Simulation summary

## LiO (P42/mnm), +1.6% uniaxial strain along [100], other dimensions held
PET-OMat-S (machine-learned potential) results
lowest zone-center optical phonon frequency (negative if imaginary): 164.8 cm⁻¹